Calculated properties

r²SCAN+U predicts that Pb8BeMn8O32B7 (P1, #1) has a shear modulus of 36 GPa and a Young modulus of 92 GPa. DFT (r2SCAN) predicts that Cd5Ti3B4 (P-6m2, #187) has a shear modulus of 76 GPa and a Young modulus of 187 GPa. DFT (r2SCAN) gives InRh2La2 (P4/mbm, #127) a shear modulus of 26 GPa and a Young modulus of 71 GPa. DFT (r2SCAN) gives AgGdSb2 (P4/nmm, #129) a shear modulus of 35 GPa and a Young modulus of 90 GPa. DFT (r2SCAN) predicts that TaTlS3 (Pnma, #62) has a shear modulus of 17 GPa and a Young modulus of 44 GPa. DFT (r2SCAN) predicts that GeF3 (P2_1/c, #14) has a shear modulus of 10 GPa and a Young modulus of 26 GPa. DFT (r2SCAN) predicts that YAu9 (C2/m) has a shear modulus of 19 GPa and a Young modulus of 53 GPa. r²SCAN+rVV10 predicts that silver indium telluride (Pmc2_1, #26) has a shear modulus of 13 GPa and a Young modulus of 36 GPa. r²SCAN+rVV10 gives Tl3PbXeF5 (P4/nmm) a shear modulus of 9 GPa and a Young modulus of 22 GPa. In experiments on Hf (P63/mmc), the shear modulus is 55.8 GPa (polycrystal average from elastic constants) and the Young's modulus is 136.31 GPa (294 K). DFT (PBE) gives hcp hafnium (P6_3/mmc, #194) a shear modulus of 55.9 GPa and a Young modulus of 143 GPa. r²SCAN+rVV10 gives ThBr2F2 (Cmcm) a shear modulus of 18.3 GPa and a Young modulus of 47.2 GPa. In the lab, Al2SiO5 (sillimanite, Pnma) shows a shear modulus of 92.86 GPa (single crystal, 298 K, Hill average from single-crystal elastic constants, Brillouin scattering) and a Young's modulus of 235.9 GPa. DFT (r2SCAN) predicts that Al2SiO5 (P-1, #2) has a shear modulus of 115.6 GPa and a Young modulus of 282 GPa. DFT (r2SCAN) predicts that CsMnCu3Au4 (Cm) has a shear modulus of 17 GPa and a Young modulus of 48 GPa. DFT (PBE) gives Cr2O5P (I4_1/amd, #141) a shear modulus of 37 GPa and a Young modulus of 103 GPa. DFT (r2SCAN) gives CuEuSb (P6_3/mmc, #194) a shear modulus of 37.4 GPa and a Young modulus of 92 GPa. DFT (PBE) predicts that FeTiS2 (P21/m) has a shear modulus of 54 GPa and a Young modulus of 134 GPa. DFT (r2SCAN) predicts that Ag2BaP4 (Fddd, #70) has a shear modulus of 9 GPa and a Young modulus of 26 GPa. DFT (r2SCAN) gives MgAuAl (P-62m) a shear modulus of 30 GPa and a Young modulus of 80 GPa. DFT (r2SCAN) predicts that ScCoInAl4 (P4/mmm) has a shear modulus of 70 GPa and a Young modulus of 171 GPa. r²SCAN+rVV10 predicts that VOsSb (F-43m) has a shear modulus of 60 GPa and a Young modulus of 163 GPa. DFT (r2SCAN) predicts that Li2SrO2 (P-3m1) has a shear modulus of 57 GPa and a Young modulus of 141 GPa. DFT (r2SCAN) gives Pr3Sm2Au4 (P63/mcm) a shear modulus of 11 GPa and a Young modulus of 31 GPa. DFT (r2SCAN) gives Y2Pt2Pb (P4/mbm) a shear modulus of 38 GPa and a Young modulus of 101 GPa. DFT (r2SCAN) gives NaBSe2 (Pmna, #53) a shear modulus of 7 GPa and a Young modulus of 17 GPa.